First-principles data

## PbZn4S2Se3 (space group R3m)
LDA results
unit cell volume (hexagonal axes, 30 atoms): 687.7 Å³
volume per atom: 22.92 Å³

## K₃Nd₂ErO₆ (space group C2/m)
r²SCAN results
unit cell volume: 408.2 Å³
number of formula units Z: 2

## CuAlTe2 (space group I-42d)
HSEsol results
unit cell volume: 428.8 Å³
number of atoms in the cell: 16
volume per atom: 26.80 Å³

## VWP₂ (space group P6₃/mmc)
r²SCAN results
unit cell volume: 110.9 Å³
number of formula units Z: 2
volume per atom: 13.86 Å³

## SiO₂ (space group Imma)
GGA-PBEsol results
unit cell volume: 450.5 Å³
number of formula units Z: 8
volume per atom: 18.77 Å³

## In2B3P5 (space group Imm2)
PET-OMAD-S (machine-learned potential) results
unit cell volume (Z = 2): 315.6 Å³
volume per atom: 15.78 Å³

## Cs2U2O7 (space group C2/m)
GGA-PBEsol results
unit cell volume: 429.2 Å³
number of formula units Z: 2

## PbTiO₃ (space group R3m)
rev-vdW-DF2 results
unit cell volume (hexagonal axes, Z = 3): 187.0 Å³

## Ag₅CuO₈ (space group P1̄)
r²SCAN+U results
unit cell volume (Z = 1): 175.3 Å³

## RbVS2O8 (space group C2/m)
r²SCAN results
unit cell volume: 347.5 Å³
number of formula units Z: 2

## MnAu₃ (space group P6₃/mmc)
SevenNet-l3i5 (machine-learned potential) results
remark: not the ground state
unit cell volume (Z = 2): 135.9 Å³

## Hf₃Co₂Si₃ (space group Cmcm)
GGA-PBEsol results
unit cell volume (Z = 4): 472.4 Å³

## Ti₂Sn₂SSe₇ (space group P3m1)
r²SCAN+D3(BJ) results
unit cell volume: 281.8 Å³
number of formula units Z: 1
volume per atom: 23.49 Å³

## HfZrPt₂Ga₄ (space group Amm2)
MACE-MPA-0 (machine-learned potential) results
unit cell volume: 271.2 Å³
number of formula units Z: 2

## MgZnO₂ (space group Pmn2₁)
GGA-PBE results
unit cell volume: 98.21 Å³
number of atoms in the cell: 8

## Ge₂WO₅ (space group P1)
r²SCAN results
unit cell volume (Z = 10): 1193 Å³
volume per atom: 14.91 Å³